Within r²SCAN, orthorhombic strontium hexafluorozirconate (SrZrF6) (#67) is found to have a total magnetic moment of 0.00 μB/formula unit.